Formula  Space group  System  Method  Remark  Result
antiperovskite Ca3SnO  -  (210) surface, outermost layer Ca2O, subsurface CaSn and, on the other side, outermost layer CaSn, subsurface Ca2O  r²SCAN  -  avg. surface energy γ_s 1.17 J/m2; average tensile surface stress (τ_11 + τ_22)/2 0.3 N/m
Y2InN  R-3m  -  r²SCAN  -  ε″ (interband, 3 eV) 8.6; ε″ (interband, 5 eV) 5.2
a-Al50N50  -  chlorine interstitial defect, mean of the individual site values  r²SCAN  the same calculation in HSE06 failed its lab check in oxides; a learned potential made the glass  (0/1+) donor level above the valence band 0.40 eV; acceptor ionization energy (1-/0) 0.66 eV; (1-/1+) transition level above the valence band 0.53 eV
tetragonal lanthanum platinum gold silicide LaPt2AuSi  P4/nmm  -  r²SCAN  -  per-atom electron population of the occupied Au(5d) states 9.7; centre of gravity of the occupied Au 5d states with respect to the Fermi energy -4.59 eV; per-atom electron population of the occupied Si(3p) states 2.8; centre of gravity of the occupied Si 3p states with respect to the Fermi energy -4.43 eV
tetragonal bismuth aluminum selenide BiAl2Se4  P4/nnc  for T = 600 K  r²SCAN+rVV10  -  median group speed of heat-carrying modes in the direction of best heat conduction 1.8 km/s; median lifetime of phonons carrying heat along the best-conducting direction 12 ps
tetragonal Sc2IrPt3Sn4 intermetallic  P-4m2  -  r²SCAN  -  heat of formation -0.57 eV atom⁻¹
orthorhombic MnCu2Zn intermetallic  Pmn21  -  r²SCAN  -  V/N 12.8 Å^3/atom
rhombohedral calcium nickel palladium oxide Ca3Ni3PdO8  R-3m  for T = 600 K  r²SCAN+U  -  κ_L 4.6 W/m·K; phonon thermal conductivity of the isotopically pure crystal 4.6 W/m·K; lattice thermal conductivity at a grain size of 100 nm 3.5 W/m·K; phonon thermal diffusivity D_ph 1.4 mm²/s; C_V 3.34 MJ/(m³ K); heat-capacity-weighted mean anharmonic linewidth relative to frequency (%) 3.9
monoclinic Ag2SiTe3  Cc  -  r²SCAN+rVV10  -  electron mass 4° off the c-axis 0.10 m_0; m_e* at 4° from the (100) plane normal 0.16 m_0; effective mass of electrons along the crystallographic b axis 0.17 m_0
trigonal Ti8CdB14Sb  P3m1  -  a learned potential, on slabs that it relaxed and DFT didn't  -  area-weighted surface energy of the Wulff shape (MLIP-relaxed slabs, no DFT relaxation) 1.27 J/m2; surface area share of the dominant form in the equilibrium morphology (slabs relaxed by ML potential, not DFT) 75 %; equilibrium crystal shape (ECS) flatness (slabs relaxed by ML potential, not DFT) 5.58; elongation of the Wulff polyhedron based on surface slabs relaxed by a machine-learned force field instead of DFT 1; Wulff shape sphericity (MLIP-relaxed slabs, no DFT relaxation) 0.59
monoclinic CuNCO  P21/m  biaxially strained by -0.75% in the (001) plane  HSE06+D3  -  longest O bond length in the first coordination shell 1.179 Å; (001) out-of-plane strain 0.786 %
monoclinic LiAl(NH2)4  P21/c  thulium-for-lithium substitution, at the chemical potentials of the host's decomposition phases  r²SCAN+rVV10 with HSE06 band edges  further charges may be stable  defect formation energy at the valence band maximum (q = +2) -3.44 eV; defect formation energy at the valence band maximum (q = +1) -0.12 eV; defect formation energy at the valence band maximum (q = 0) 4.60 eV
rhombohedral zinc tin oxide ZnSnO3  R-3c  -  r²SCAN  -  conduction-band effective mass parallel to the ab plane 0.21 m_0; electron mass parallel to the c-axis 0.23 m_0
tetragonal FeCo2Ni intermetallic  P4/mmm  -  WC  -  N(E) within ~0.2 eV of E_F 0.948 states/eV per atom; mean Fermi speed 3.227 10⁵ m/s; spin polarisation of the electronic states near the Fermi level -50.54 %; largest atomic spin magnetic moment 2.615 μB
delafossite AgRhO2  R-3m  fluorine-for-oxygen substitution, under the most favorable growth conditions for the defect  r²SCAN with HSE06 band edges  further charges may be stable  formation energy for E_F in the middle of the band gap 1.34 eV
monoclinic barium copper oxide Ba4Cu2O7  P21/c  -  r²SCAN  -  bulk elastic modulus 89 GPa